## In$_{4}$Ag$_{2}$Au in C2/m, monoclinic
PBEsol results
volume of the conventional unit cell: 305.4 Å³
number of atoms in the cell: 14

## Al$_{3}$GaN$_{2}$P$_{2}$ in P3m1, trigonal
PBEsol results
volume of the conventional unit cell: 122.1 Å³
number of atoms in the cell: 8

## SnTiBa$_{2}$O$_{6}$ in Fm$\bar{3}$m, cubic
r2SCAN+rVV10 results
conventional cell volume (Z = 4): 531.3 Å³

## PdAgCsO$_{2}$ in C2/m, monoclinic
mBEEF results
cell volume V (20 atoms): 376.2 Å³
volume per atom: 18.81 Å³

## NaTl4Br3I2 in C2/m
HSE06 results
volume of the conventional unit cell (20 atoms): 789.8 Å³
volume per atom: 39.49 Å³

## Hf2AsP in R3m
r2SCAN results
volume of the unit cell (hexagonal axes): 225.0 Å³
number of atoms in the cell: 12

## SnCl4 in P-43m
rev-vdW-DF2 results
volume of the conventional unit cell (5 atoms): 152.7 Å³

## B$_{2}$NP in R3m, rhombohedral
RPBE results
unit cell volume (hexagonal axes): 107.0 Å³
number of atoms in the cell: 12
volume per atom: 8.917 Å³

## BeZn$_{3}$Te$_{4}$ in R3m, rhombohedral
r2SCAN+rVV10 results
unit cell volume (hexagonal axes): 640.8 Å³
number of formula units Z: 3

## Bi$_{2}$TiHf$_{3}$As$_{2}$ in P$\bar{6}$m2, hexagonal
PET-MAD-S 1.6 (machine-learned potential) results
cell volume (16 atoms): 347.4 Å³
volume per atom: 21.71 Å³

## HfSiO$_{4}$ in P2$_{1}$/c, monoclinic
SevenNet-l3i5 (machine-learned potential) results
cell volume: 121.8 Å³
number of formula units Z: 2

## Cs2AuScI6 in P4/mmm
r2SCAN+rVV10 results
unit cell volume: 404.0 Å³
number of atoms in the cell: 10

## SnNiO$_{3}$ in R$\bar{3}$, rhombohedral
MACE-MPA-0 (machine-learned potential) results
cell volume V (hexagonal axes): 344.6 Å³
number of atoms in the cell: 30

## MgLa$_{2}$O$_{4}$ in Cmce, orthorhombic
HSE06 results
unit-cell volume (28 atoms): 383.3 Å³
volume per atom: 13.69 Å³

## diamond cubic Si in Fd-3m
WC results
unit cell volume (8 atoms): 162.2 Å³

## PdKCsC$_{2}$ in P3m1, trigonal
PBEsol results
volume of the conventional unit cell (5 atoms): 131.3 Å³
volume per atom: 26.27 Å³